First-principles data

Compound, Symmetry, Theory, Remark, Result
RhAuO2, "P63/mmc, no. 194", DFT (PBEsol), doubtful, mean electronic relative permittivity 15.71; long-wavelength refractive index (mean over directions) 3.963
hexagonal Nb3Te4(10-10) on a cubic K2Pt(110) substrate, -, r2SCAN+rVV10, -, shortest distance across 2.42 Å; interface dipole 1.49 eV
Ga3ZnSr4, "Imm2, no. 44", r2SCAN meta-GGA, -, colour CIELAB (L*) 76; colour CIELAB (a*) 2; colour CIELAB (b*) 2; colour CIELAB (C*) 3
Mg7SCl12, "R-3, no. 148", r2SCAN meta-GGA, -, nearest neighbours (Mg–Cl) 2.47 Å; nearest neighbours (Mg–S) 2.61 Å